Simulation summary

r²SCAN gives CuBiF$_4$ [R$\bar{3}$m] a cell volume V (hexagonal axes, Z = 3) of 252.8 Å³. r2SCAN+D3(BJ) gives Al3B5N8 [P3m1] a unit cell volume (16 atoms) of 161.8 Å³ and a volume per atom of 10.11 Å³. r2SCAN+rVV10 predicts that CoO(OH) [R3m] has a volume of the conventional unit cell (hexagonal axes) of 91.20 Å³ and a number of atoms in the cell of 12. r²SCAN predicts that BaPt2Zn3 [Cmcm] has a unit cell volume (24 atoms) of 475.2 Å³. r2SCAN+rVV10 gives C$_6$H$_{18}$Br$_4$N$_2$Po [Cc] a cell volume V of 1530 Å³, a number of atoms in the cell of 124 and a volume per atom of 12.34 Å³. r2SCAN-L predicts that PdPt3Sn8 [Pm-3m] has a cell volume of 279.2 Å³, a number of formula units Z of 1 and a volume per atom of 23.27 Å³. PBE0 predicts that Li$_3$Ni$_2$RuO$_6$ [C2] has a cell volume of 212.4 Å³ and a number of atoms in the cell of 24. r²SCAN gives Sc3Te4 [I-43m] a unit-cell volume of 1617 Å³, a number of formula units Z of 8 and a volume per atom of 28.87 Å³. HSE predicts that AgCu$_2$SbTe$_4$ [I$\bar{4}$2m] has a unit-cell volume of 476.7 Å³, a number of atoms in the cell of 16 and a volume per atom of 29.79 Å³. PET-OMat-S (machine-learned potential) gives Ga$_3$As$_2$Sb [P3m1] a unit cell volume (Z = 1) of 155.2 Å³. r²SCAN predicts that YNi$_6$Si$_4$ [P$\bar{6}$m2] has a unit cell volume (11 atoms) of 136.8 Å³ and a volume per atom of 12.44 Å³. r²SCAN gives Hf$_6$SnBi$_2$ [P$\bar{6}$2m] a unit-cell volume of 205.2 Å³ and a number of formula units Z of 1. HSE predicts that CoPd7 [Fm-3m] has a unit cell volume of 473.0 Å³ and a number of formula units Z of 4. MACE-MPA-0 (machine-learned potential) gives NiNbO$_4$ [P2/c] a volume of the unit cell (12 atoms) of 133.0 Å³. GGA-PBEsol gives TiO$_2$ [P4$_2$/nmc] a unit cell volume of 57.99 Å³ and a number of atoms in the cell of 6. r²SCAN gives NaAlGe [P4/nmm] a unit-cell volume of 126.5 Å³ and a number of atoms in the cell of 6.